Computed values

r²SCAN gives orthorhombic MgSeO3 [Pnma] a unit cell volume of 276.0 Å³ and a number of formula units Z of 4.
HSE06 predicts that orthorhombic BaO2 [Cmcm] (remark: doubtful: it relaxed to a cell whose proportions differ from the given one's by over 8%) has a unit cell volume of 250.0 Å³, a number of formula units Z of 4 and a volume per atom of 20.83 Å³.
vdW-DF-cx predicts that wurtzite InN [P63mc] has a unit cell volume of 62.51 Å³, a number of atoms in the cell of 4 and a volume per atom of 15.63 Å³.
MACE-MPA-0 (machine-learned potential) predicts that TiWAl4 [F-43m] has a unit cell volume of 363.1 Å³ and a number of formula units Z of 4.
r²SCAN predicts that triclinic NaMg5CdInO8 [P1] has a unit cell volume (16 atoms) of 166.7 Å³.
r2SCAN+rVV10 gives orthorhombic Bi2I4O13 [P212121] a unit cell volume (76 atoms) of 1169 Å³ and a volume per atom of 15.38 Å³.
r2SCAN0 predicts that 1T-CrTe2 [P-3m1] has a unit cell volume (3 atoms) of 80.82 Å³ and a volume per atom of 26.94 Å³.
r2SCAN+U predicts that monoclinic Cr2(PO4)I [P21/c] has a unit cell volume (32 atoms) of 494.4 Å³.
SevenNet-l3i5+D3(BJ) (machine-learned potential) gives rhombohedral Li8GeO6 [R-3] a unit cell volume (hexagonal axes) of 358.0 Å³, a number of formula units Z of 3 and a volume per atom of 7.955 Å³.
MACE-MPA-0 (machine-learned potential) gives tetragonal BaTiO3 [P4mm] a unit cell volume (Z = 1) of 67.18 Å³.
r²SCAN gives orthorhombic GeO2 [Pnma] a unit cell volume of 120.9 Å³ and a number of atoms in the cell of 12.
rVV10 gives trigonal YHBrI [P-3m1] a unit cell volume of 196.8 Å³ and a number of atoms in the cell of 8.
r2SCAN+rVV10 gives tetragonal Zn5TeSe4 [I-4] a unit cell volume of 469.6 Å³ and a number of formula units Z of 2.
r²SCAN gives Cs2BiPaO6 [Fm-3m] a unit cell volume of 662.0 Å³ and a number of atoms in the cell of 40.
PBE+U predicts that trigonal Pb3Mn2Ge4O14 [P321] has a unit cell volume of 325.7 Å³ and a number of atoms in the cell of 23.
r²SCAN gives orthorhombic Li2CrO4 [Cmcm] a unit cell volume of 298.4 Å³ and a number of formula units Z of 4.
r²SCAN gives orthorhombic Sc3Co4Pd2In2Sn [Immm] a unit cell volume of 386.6 Å³, a number of formula units Z of 2 and a volume per atom of 16.11 Å³.
MACE-MPA-0 (machine-learned potential) predicts that trigonal Cd2BiPTe6 [P31m] has a unit cell volume (Z = 1) of 320.3 Å³.
r²SCAN gives LaO2 [C2/m] a unit cell volume of 186.1 Å³ and a number of atoms in the cell of 12.
LDA predicts that ZrNi2In3 [P6/mmm] has a unit cell volume (Z = 1) of 104.9 Å³.
HSE06+D3 predicts that monoclinic La2FeS4 [P21/m] has a unit cell volume (Z = 4) of 625.0 Å³.
HSE06 gives BaSrNiWO6 [F-43m] a unit cell volume (40 atoms) of 508.0 Å³.
N12 gives Ba2H2Br3Cl [Pm] a unit cell volume of 220.5 Å³ and a number of formula units Z of 1.
r²SCAN predicts that monoclinic Sc4NSe2S [P2/m] has a unit cell volume (Z = 1) of 138.4 Å³.
r²SCAN gives AgTiS2 [R-3m] a unit cell volume (hexagonal axes) of 231.0 Å³ and a number of atoms in the cell of 12.
PET-MAD-S 1.6 (machine-learned potential) gives triclinic Sn2SiGeO8 [P1] a unit cell volume of 215.3 Å³ and a number of formula units Z of 1.
SevenNet-0 (machine-learned potential) gives monoclinic MgBeHg8S4Se6 [C2] a unit cell volume (Z = 2) of 1094 Å³.
r²SCAN gives tetragonal TaSiSe [P4/nmm] a unit cell volume of 114.4 Å³, a number of atoms in the cell of 6 and a volume per atom of 19.06 Å³.
PBEsol gives CaRhNiGa2 [I-4m2] a unit cell volume (Z = 2) of 169.6 Å³.
PBE+D3(BJ) predicts that tetragonal CdTeMoO6 [P-421m] has a unit cell volume of 254.7 Å³, a number of formula units Z of 2 and a volume per atom of 14.15 Å³.
PBEsol gives RbO [P63/mmc] a unit cell volume (8 atoms) of 163.5 Å³.
r2SCAN+rVV10 gives CsLiPuS3 [P21/m] a unit cell volume of 334.3 Å³ and a number of atoms in the cell of 12.